Calculated properties

r2SCAN+rVV10 run on Y4Bi2AsS in P2/m, #10 finished: E above hull = 62 meV atom⁻¹, cohesive energy per atom = 5.14 eV atom⁻¹, DOS at the Fermi level = 0.27 per eV per atom, γ_bare = 5.12 mJ/(mol K²), theoretical density = 6.84 g/cm^3, formation enthalpy with spin-orbit coupling = -1.553 eV atom⁻¹
r²SCAN run on Sc5MgPt4 in P4/mmm, #123 finished: E above hull = 66 meV atom⁻¹, cohesive energy per atom = 5.52 eV atom⁻¹, DOS at the Fermi level = 0.56 per eV per atom, γ_bare = 13.1 mJ/(mol K²), theoretical density = 9.20 g/cm^3, formation enthalpy with spin-orbit coupling = -1.045 eV atom⁻¹
r²SCAN run on Cr3MnIr12 in P4/mmm, #123 finished: E above hull = 1 meV atom⁻¹, cohesive energy per atom = 6.45 eV atom⁻¹, DOS at the Fermi level = 0.67 per eV per atom, γ_bare = 25.4 mJ/(mol K²), theoretical density = 18.93 g/cm^3, formation enthalpy with spin-orbit coupling = -0.253 eV atom⁻¹
r²SCAN run on Rh5Cu2SiB2 in P4/mbm, #127 finished: E above hull = 28 meV atom⁻¹, cohesive energy per atom = 5.59 eV atom⁻¹, DOS at the Fermi level = 0.39 per eV per atom, γ_bare = 9.1 mJ/(mol K²), theoretical density = 9.69 g/cm^3
r²SCAN run on La2MnAuC in P4/mmm, #123 finished: E above hull = 38 meV atom⁻¹, cohesive energy per atom = 4.89 eV atom⁻¹, DOS at the Fermi level = 0.63 per eV per atom, γ_bare = 7.50 mJ/(mol K²), theoretical density = 8.05 g/cm^3, formation enthalpy with spin-orbit coupling = -0.472 eV atom⁻¹
r2SCAN+rVV10 run on La5SbS4 in I4/mmm, #139 finished: E above hull = 68 meV atom⁻¹, cohesive energy per atom = 5.83 eV atom⁻¹, DOS at the Fermi level = 0.47 per eV per atom, γ_bare = 11.1 mJ/(mol K²), theoretical density = 5.75 g/cm^3, formation enthalpy with spin-orbit coupling = -2.209 eV atom⁻¹
r²SCAN run on MoNi12Zn3 in P4/mmm, #123 finished: E above hull = 12 meV atom⁻¹, cohesive energy per atom = 4.22 eV atom⁻¹, DOS at the Fermi level = 0.61 per eV per atom, γ_bare = 22.9 mJ/(mol K²), theoretical density = 9.28 g/cm^3
r²SCAN run on Pa3Cu2Si4 in C2/m, #12 finished: E above hull = 0.0 meV atom⁻¹, cohesive energy per atom = 5.59 eV atom⁻¹, DOS at the Fermi level = 0.83 per eV per atom, γ_bare = 17.73 mJ/(mol K²), theoretical density = 9.33 g/cm^3, formation enthalpy with spin-orbit coupling = -0.553 eV atom⁻¹
r²SCAN run on Nb2O3 in C2/c, #15 finished: E above hull = 39 meV atom⁻¹, cohesive energy per atom = 6.82 eV atom⁻¹, DOS at the Fermi level = 0.22 per eV per atom, γ_bare = 2.60 mJ/(mol K²), theoretical density = 6.87 g/cm^3
r²SCAN run on Ti3S4 in C2/m finished: E above hull = 35 meV atom⁻¹, cohesive energy per atom = 5.32 eV atom⁻¹, DOS at the Fermi level = 0.54 per eV per atom, γ_bare = 8.89 mJ/(mol K²), theoretical density = 3.75 g/cm^3 [lab value: density 3.798 g/cm³ (monoclinic superstructure of NiAs type, powder, pycnometry)]
r²SCAN run on Ni3RhZn4 in Pmmm finished: E above hull = 3 meV atom⁻¹, cohesive energy per atom = 3.47 eV atom⁻¹, DOS at the Fermi level = 0.26 per eV per atom, γ_bare = 4.80 mJ/(mol K²), theoretical density = 9.31 g/cm^3
r2SCAN+rVV10 run on RbCu4Br7 in Pmn21, #31 finished: E above hull = 10 meV atom⁻¹, cohesive energy per atom = 2.98 eV atom⁻¹, DOS at the Fermi level = 0.49 per eV per atom, γ_bare = 13.9 mJ/(mol K²), theoretical density = 4.64 g/cm^3